* Co5Al (Amm2), no spin: PBEsol (remark: doubtful) cell parameter along the c axis 12.69 Å
* tetragonal TiCr5Ga2 (#115), -1.5% [100] uniaxial strain: r2SCAN (remark: doubtful) cell parameter along the c axis 4.652 Å, mean NN distance 2.340 Å, min. Ti–1NN distance 2.318 Å